Calculated properties

Task: estimate the WC result for Al3As2GaP2 (P-4m2, No. 115).
Answer: theoretical minimum direct band gap 1.404 eV

Q: What does GW (G0W0@PBE) give for cubic AsB (F-43m, No. 216)?
A: The theoretical minimum direct band gap is 4.084 eV.
Experiment gives AsB (F-43m) a smallest direct gap of 4.12 eV (298 K, ellipsometry).